| Crystal | Symmetry | Theory | Result |
|---|---|---|---|
| Hf₃Ni₂PdAl₃ | P6̄2m, No. 189 | r2SCAN meta-GGA | nearest neighbours (Pd–Al) 2.52 Å; nearest neighbours (Ni–Al) 2.59 Å; nearest neighbours (Hf–Ni) 2.72 Å |
| Sr6Cu2In | Immm | r2SCAN meta-GGA | nearest neighbours (Cu–Cu) 2.42 Å; nearest neighbours (Sr–Cu) 3.15 Å; nearest neighbours (Sr–In) 3.44 Å |
| Gd₈CrTe₁₃Cl | Cmc2₁, No. 36 | r2SCAN+rVV10 | nearest neighbours (Cr–Te) 2.69 Å; nearest neighbours (Gd–Cl) 2.81 Å; nearest neighbours (Gd–Te) 3.08 Å |
| La4IrAl | F-43m | r2SCAN meta-GGA | nearest neighbours (Al–Al) 2.91 Å; nearest neighbours (La–Ir) 2.91 Å; nearest neighbours (La–Al) 3.54 Å |
| Zr₂RhGe | Pmc2₁, No. 26 | r2SCAN meta-GGA | nearest neighbours (Rh–Ge) 2.66 Å; nearest neighbours (Zr–Rh) 2.72 Å |
| CeGdCu₂O₂Se₂ | P4mm, No. 99 | r2SCAN meta-GGA | nearest neighbours (Gd–O) 2.28 Å; nearest neighbours (Ce–O) 2.34 Å; nearest neighbours (Cu–Se) 2.50 Å |
| CuNi2Se4 | Cmmm | r2SCAN meta-GGA | nearest neighbours (Ni–Se) 2.35 Å; nearest neighbours (Cu–Se) 2.37 Å |
| Fe₃NiPd₁₂ | P4/mmm, No. 123 | r2SCAN meta-GGA | nearest neighbours (Fe–Pd) 2.69 Å; nearest neighbours (Pd–Pd) 2.72 Å; nearest neighbours (Ni–Pd) 2.73 Å |